Computed values

formula, space group, method, remark, bulk-to-shear modulus ratio, longitudinal sound velocity [km/s], shear sound velocity [km/s], mean sound velocity vm [km/s], characteristic Debye temperature Θ [K], theoretical minimum κL [W/m·K]
DyTl3, "Pm-3m, #221", r²SCAN, "metallic, and in good metals electrons carry most of the heat", 3.10, 2.55, 1.21, 1.36, 136, 0.31
C4H6O4, "P21/c, #14", r2SCAN+rVV10, -, 1.84, 4.93, 2.77, 3.08, 458, 1.5
C6H8CdClO3P, "C2/c, #15", r2SCAN+rVV10, -, 2.60, 3.97, 2.00, 2.25, 304, 0.92
Ba4SrAl5Sn, "P-6m2, #187", r²SCAN, "metallic, and in good metals electrons carry most of the heat", 1.44, 3.89, 2.34, 2.59, 243, 0.48
Hf2GeC MAX phase, -, r²SCAN, "metallic, and in good metals electrons carry most of the heat", 1.60, 5.11, 2.99, 3.31, 393, 0.98
Sn2SiS4, "P21/c, #14", r2SCAN+rVV10, -, 1.54, 2.95, 1.74, 1.93, 196, 0.42
PdPt3Si4, "Pm, #6", r²SCAN, "metallic, and in good metals electrons carry most of the heat", 2.41, 5.02, 2.59, 2.90, 351, 0.93
Pd2Cu5Au, "I4/mmm, #139", r²SCAN, "metallic, and in good metals electrons carry most of the heat", 3.11, 4.57, 2.17, 2.44, 307, 0.89
Ba(PF6)F, "P-1, #2", r²SCAN, -, 2.01, 3.53, 1.93, 2.15, 269, 0.73
FeRh18Zn10B8, "P4/mbm, #127", r²SCAN, "metallic, and in good metals electrons carry most of the heat", 2.49, 5.84, 2.98, 3.34, 434, 1.2
Ti3Sn7O20, "Cmmm, #65", r²SCAN, -, 2.08, 7.57, 4.10, 4.57, 601, 1.7
HfTi3Bi, "C2/m, #12", r²SCAN, "metallic, and in good metals electrons carry most of the heat", 1.95, 4.34, 2.40, 2.67, 292, 0.69